DFT results

Compound & Space group & Method & Remark & Result \\
\hline
MgAlSiOx glass (Mg:Al:Si = 52:35:13) & - & DFT (r2SCAN) & a learned potential made the glass & computed electronic gap counting tail states 3.736 eV \\
FeCo5Ge3 & P63/mcm, No. 193 & DFT (r2SCAN) & - & principal component of the electric field gradient at the iron site -6.55 ×10²¹ V/m²; Fe-site field-gradient asymmetry parameter 0.00; principal component of the electric field gradient at the germanium site 6.94 ×10²¹ V/m²; Ge-site field-gradient asymmetry parameter 0.18; magnitude of C_Q(Ge) 32.9 MHz; maximum germanium nuclear quadrupole resonance (NQR) frequency 5.47 MHz \\